Computed values

At the r2SCAN+rVV10 level, Tl3UNp2Te6 (thallium uranium neptunium telluride) (space group C2/m) shows a magnitude of ms(U) with SOC of 2.60 μB, a magnitude of ms(Np) with SOC of 3.72 μB and a total spin moment M_spin with spin–orbit coupling (SOC) of 10.64 μB per formula unit.
According to r2SCAN+U+rVV10, Fr2MnBr4 (francium manganese bromide) (space group P2_1/m) has a magnitude of ms(Mn) with SOC of 4.39 μB.
According to r2SCAN+U, InMnTeO6 (space group Pc) has a magnitude of ms(Mn) with SOC of 3.37 μB.
According to DFT (r2SCAN), intermetallic CeCu5Sn (space group Pnma) has a magnitude of ms(Ce) with SOC of 0.86 μB.
According to r2SCAN+rVV10, EuSrI2F2 (space group P4mm) has a magnitude of ms(Eu) with SOC of 6.75 μB and a total spin moment M_spin with spin–orbit coupling (SOC) of 6.98 μB per formula unit.
According to DFT (r2SCAN), TlCuHg2F8 (thallium copper mercury fluoride) (space group P-1) has a magnitude of ms(Cu) with SOC of 0.74 μB.
According to DFT (r2SCAN), K2NaPuO5 (potassium sodium plutonium oxide) (space group Immm) has a magnitude of ms(Pu) with SOC of 1.01 μB.
According to DFT (r2SCAN), intermetallic TaMnIrZn (space group I-4m2) has a magnitude of ms(Mn) with SOC of 3.67 μB.
At the DFT (r2SCAN) level, V6AuSi (vanadium gold silicide) (space group Pm-3) shows a magnitude of ms(V) with SOC of 0.37 μB and a total spin moment M_spin with spin–orbit coupling (SOC) of 3.12 μB per formula unit.
At the r2SCAN+U level, Sr3Fe2IrO9 (strontium iron iridium oxide) (space group C2/m) shows a magnitude of ms(Fe) with SOC of 3.85 μB and a magnitude of ms(Ir) with SOC of 1.05 μB.
At the DFT (r2SCAN) level, K2Cu3US5 (potassium copper uranium sulfide) (space group Cmcm) shows a magnitude of ms(U) with SOC of 1.38 μB.
According to r2SCAN+U, BaYPuO6 (barium yttrium plutonium oxide) (space group P-31c) has a magnitude of ms(Pu) with SOC of 1.13 μB and a total spin moment M_spin with spin–orbit coupling (SOC) of 0.96 μB per formula unit.
According to r2SCAN+U, Pb2CeFeO6 (lead cerium iron oxide) (space group R3) has a magnitude of ms(Fe) with SOC of 3.97 μB.
According to DFT (r2SCAN), SrMnHfN3 (space group P21/m) has a magnitude of ms(Mn) with SOC of 2.54 μB.